First-principles data

LaZrGa (P4/nmm, tetragonal)
functional: DFT-r2SCAN
electrons per atom (filled shells, Ga 4s): 1.2
band centre from the Fermi level (filled shells, Ga 4s): -6.10 eV
electrons per atom (filled shells, Ga 4p): 2.4
band centre from the Fermi level (filled shells, Ga 4p): -1.48 eV

BaNiRhSb2 (I-4m2, tetragonal)
functional: DFT-r2SCAN
electrons per atom (filled shells, Sb 5s): 1.7
band centre from the Fermi level (filled shells, Sb 5s): -9.92 eV
electrons per atom (filled shells, Sb 5p): 3.8
band centre from the Fermi level (filled shells, Sb 5p): -3.43 eV

KAs4O6At (P6/mmm, hexagonal)
functional: r2SCAN+rVV10
electrons per atom (filled shells, K 3p): 6.0
band centre from the valence band top (filled shells, K 3p): -12.82 eV
electrons per atom (filled shells, As 4s): 1.4
band centre from the valence band top (filled shells, As 4s): -8.25 eV
electrons per atom (filled shells, As 4p): 1.8
band centre from the valence band top (filled shells, As 4p): -5.16 eV

La2RuPdN (P4/mmm, tetragonal)
functional: DFT-r2SCAN
electrons per atom (filled shells, La 5d): 1.9
band centre from the Fermi level (filled shells, La 5d): -2.34 eV
electrons per atom (filled shells, La 4f): 0.2
band centre from the Fermi level (filled shells, La 4f): -2.07 eV
electrons per atom (filled shells, Ru 4d): 6.9
band centre from the Fermi level (filled shells, Ru 4d): -2.27 eV

Sc3RuZn2 (Cmmm, orthorhombic)
functional: DFT-r2SCAN
electrons per atom (filled shells, Sc 3d): 2.0
band centre from the Fermi level (filled shells, Sc 3d): -1.77 eV
electrons per atom (filled shells, Ru 4d): 7.6
band centre from the Fermi level (filled shells, Ru 4d): -2.11 eV
electrons per atom (filled shells, Zn 3d): 9.9
band centre from the Fermi level (filled shells, Zn 3d): -7.27 eV

Sr2GaIrO6 (P21/c, monoclinic)
functional: DFT-r2SCAN
electrons per atom (filled shells, O 2p): 5.1
band centre from the valence band top (filled shells, O 2p): -3.62 eV

NiPd9Zn2 (P4/mmm, tetragonal)
functional: DFT-r2SCAN
electrons per atom (filled shells, Ni 3d): 8.7
band centre from the Fermi level (filled shells, Ni 3d): -1.97 eV
electrons per atom (filled shells, Pd 4d): 9.4
band centre from the Fermi level (filled shells, Pd 4d): -2.71 eV
electrons per atom (filled shells, Zn 3d): 10
band centre from the Fermi level (filled shells, Zn 3d): -7.00 eV

La2RhPtGe4 (Amm2, orthorhombic)
functional: DFT-r2SCAN
electrons per atom (filled shells, Pt 5d): 8.9
band centre from the Fermi level (filled shells, Pt 5d): -4.05 eV
electrons per atom (filled shells, Ge 4s): 1.4
band centre from the Fermi level (filled shells, Ge 4s): -8.85 eV
electrons per atom (filled shells, Ge 4p): 2.7
band centre from the Fermi level (filled shells, Ge 4p): -3.14 eV

Ag4Au8Ga (Pmm2, orthorhombic)
functional: DFT-r2SCAN
electrons per atom (filled shells, Ag 4d): 9.9
band centre from the Fermi level (filled shells, Ag 4d): -4.52 eV
electrons per atom (filled shells, Au 5d): 9.7
band centre from the Fermi level (filled shells, Au 5d): -4.44 eV
electrons per atom (filled shells, Ga 4s): 1.5
band centre from the Fermi level (filled shells, Ga 4s): -6.26 eV

YPt5Ge (P4/mmm, tetragonal)
functional: DFT-r2SCAN
electrons per atom (filled shells, Y 4d): 2.2
band centre from the Fermi level (filled shells, Y 4d): -3.28 eV
electrons per atom (filled shells, Pt 5d): 9.0
band centre from the Fermi level (filled shells, Pt 5d): -3.10 eV
electrons per atom (filled shells, Ge 4s): 1.4
band centre from the Fermi level (filled shells, Ge 4s): -9.92 eV

Sc2BiTe (R3m)
functional: r2SCAN+rVV10
electrons per atom (filled shells, Sc 3d): 1.9
band centre from the Fermi level (filled shells, Sc 3d): -2.32 eV
electrons per atom (filled shells, Bi 6s): 1.7
band centre from the Fermi level (filled shells, Bi 6s): -11.35 eV
electrons per atom (filled shells, Bi 6p): 4.0
band centre from the Fermi level (filled shells, Bi 6p): -2.82 eV

ScPt2Ge (P63/mmc, hexagonal)
functional: DFT-r2SCAN
electrons per atom (filled shells, Ge 4p): 3.0
band centre from the Fermi level (filled shells, Ge 4p): -4.17 eV

K3Ce3TiS8 (R-3m)
functional: r2SCAN+rVV10
electrons per atom (filled shells, K 3p): 6.0
band centre from the Fermi level (filled shells, K 3p): -14.38 eV
electrons per atom (filled shells, Ce 5d): 1.7
electrons per atom (filled shells, Ti 3d): 2.4

K2ThF6 (P-62m, hexagonal)
functional: DFT-r2SCAN
electrons per atom (filled shells, F 2p): 5.6
band centre from the valence band top (filled shells, F 2p): -1.04 eV

Zr2Co5ZnB2 (P4/mbm, tetragonal)
functional: DFT-r2SCAN
electrons per atom (filled shells, Zr 4d): 3.2
band centre from the Fermi level (filled shells, Zr 4d): -3.15 eV
electrons per atom (filled shells, Co 3d): 7.9
band centre from the Fermi level (filled shells, Co 3d): -2.35 eV
electrons per atom (filled shells, Zn 3d): 9.9
band centre from the Fermi level (filled shells, Zn 3d): -7.16 eV

TmNiGe3 (Cmmm, orthorhombic)
functional: DFT-r2SCAN
electrons per atom (filled shells, Ge 4p): 2.8
band centre from the Fermi level (filled shells, Ge 4p): -3.92 eV

Sr2SnAs2 (P4/mbm, tetragonal)
functional: r2SCAN+rVV10
electrons per atom (filled shells, As 4p): 4.1
band centre from the Fermi level (filled shells, As 4p): -3.10 eV

La3Pt4Si2 (C2/m, monoclinic)
functional: DFT-r2SCAN
electrons per atom (filled shells, La 5d): 2.0
band centre from the Fermi level (filled shells, La 5d): -2.78 eV
electrons per atom (filled shells, La 4f): 0.2
band centre from the Fermi level (filled shells, La 4f): -2.15 eV
electrons per atom (filled shells, Pt 5d): 9.0
band centre from the Fermi level (filled shells, Pt 5d): -3.51 eV

Ca5LaTe6 (C2/m, monoclinic)
functional: r2SCAN+rVV10
electrons per atom (filled shells, La 5d): 2.1
electrons per atom (filled shells, La 4f): 0.2
band centre from the Fermi level (filled shells, La 4f): -3.11 eV
electrons per atom (filled shells, Te 5s): 1.8
band centre from the Fermi level (filled shells, Te 5s): -12.27 eV
electrons per atom (filled shells, Te 5p): 5.2

GaAlS2 (C2/c)
functional: r2SCAN+rVV10
electrons per atom (filled shells, Ga 4s): 1.9
band centre from the valence band top (filled shells, Ga 4s): -3.37 eV
electrons per atom (filled shells, Ga 4p): 1.0
electrons per atom (filled shells, Al 3p): 1.6
electrons per atom (filled shells, S 3p): 4.7
band centre from the valence band top (filled shells, S 3p): -3.03 eV

RbLiTl2Te2 (Pmc21)
functional: r2SCAN+rVV10
electrons per atom (filled shells, Rb 4p): 6.0
band centre from the valence band top (filled shells, Rb 4p): -11.05 eV
electrons per atom (filled shells, Tl 6s): 1.8
band centre from the valence band top (filled shells, Tl 6s): -4.80 eV
electrons per atom (filled shells, Tl 6p): 1.2
electrons per atom (filled shells, Te 5s): 1.8

Nb5GaGe2 (I4/mcm)
functional: DFT-r2SCAN
electrons per atom (filled shells, Ge 4s): 1.2
band centre from the Fermi level (filled shells, Ge 4s): -9.76 eV
electrons per atom (filled shells, Ge 4p): 2.8
band centre from the Fermi level (filled shells, Ge 4p): -3.85 eV

Fe7Pt (Im-3m, cubic)
functional: DFT-r2SCAN
electrons per atom (filled shells, Fe 3d): 6.7
band centre from the Fermi level (filled shells, Fe 3d): -2.53 eV
electrons per atom (filled shells, Pt 5d): 8.9
band centre from the Fermi level (filled shells, Pt 5d): -4.66 eV

Na2EuIO6 (P21/c, monoclinic)
functional: DFT-r2SCAN
electrons per atom (filled shells, O 2p): 5.0
band centre from the valence band top (filled shells, O 2p): -2.36 eV

BaPd3Ge (Imma, orthorhombic)
functional: DFT-r2SCAN
electrons per atom (filled shells, Ba 5p): 6.0
band centre from the Fermi level (filled shells, Ba 5p): -13.57 eV
electrons per atom (filled shells, Pd 4d): 9.4
band centre from the Fermi level (filled shells, Pd 4d): -2.93 eV
electrons per atom (filled shells, Ge 4s): 1.4
band centre from the Fermi level (filled shells, Ge 4s): -9.25 eV

C26H28CoN6O8 (P-1, triclinic)
functional: r2SCAN+rVV10
electrons per atom (filled shells, N 2p): 3.7
band centre from the valence band top (filled shells, N 2p): -5.45 eV
electrons per atom (filled shells, H 1s): 0.6
band centre from the valence band top (filled shells, H 1s): -7.30 eV
electrons per atom (filled shells, Co 3d): 7.2
band centre from the valence band top (filled shells, Co 3d): -1.78 eV

La4NiRh (P21/m, monoclinic)
functional: DFT-r2SCAN
electrons per atom (filled shells, La 5d): 2.2
band centre from the Fermi level (filled shells, La 5d): -1.58 eV
electrons per atom (filled shells, La 4f): 0.2
band centre from the Fermi level (filled shells, La 4f): -1.57 eV
electrons per atom (filled shells, Ni 3d): 8.8
band centre from the Fermi level (filled shells, Ni 3d): -1.98 eV

Ca2AgP (P21/m, monoclinic)
functional: DFT-r2SCAN
electrons per atom (filled shells, Ag 4d): 9.9
band centre from the valence band top (filled shells, Ag 4d): -5.12 eV
electrons per atom (filled shells, P 3p): 4.8
band centre from the valence band top (filled shells, P 3p): -2.44 eV

SrMg2SnGe (I4mm, tetragonal)
functional: DFT-r2SCAN
electrons per atom (filled shells, Sn 5s): 1.6
band centre from the Fermi level (filled shells, Sn 5s): -7.76 eV
electrons per atom (filled shells, Sn 5p): 4.0
band centre from the Fermi level (filled shells, Sn 5p): -2.47 eV
electrons per atom (filled shells, Ge 4s): 1.7
band centre from the Fermi level (filled shells, Ge 4s): -8.82 eV

K5TeO6 (C2/m, monoclinic)
functional: DFT-r2SCAN
electrons per atom (filled shells, K 3p): 6.0
band centre from the Fermi level (filled shells, K 3p): -12.40 eV
electrons per atom (filled shells, Te 5s): 0.7
band centre from the Fermi level (filled shells, Te 5s): -8.44 eV
electrons per atom (filled shells, Te 5p): 1.2
band centre from the Fermi level (filled shells, Te 5p): -4.43 eV

ZrCuInGa (Pmmm, orthorhombic)
functional: DFT-r2SCAN
electrons per atom (filled shells, In 5p): 2.2
band centre from the Fermi level (filled shells, In 5p): -3.48 eV
electrons per atom (filled shells, Ga 4s): 1.1
band centre from the Fermi level (filled shells, Ga 4s): -6.49 eV
electrons per atom (filled shells, Ga 4p): 2.3
band centre from the Fermi level (filled shells, Ga 4p): -3.04 eV

Ba4RhCu (P2/m)
functional: r2SCAN+rVV10
electrons per atom (filled shells, Ba 5p): 6.0
band centre from the Fermi level (filled shells, Ba 5p): -14.13 eV
electrons per atom (filled shells, Rh 4d): 9.1
band centre from the Fermi level (filled shells, Rh 4d): -1.80 eV
electrons per atom (filled shells, Cu 3d): 9.9
band centre from the Fermi level (filled shells, Cu 3d): -3.08 eV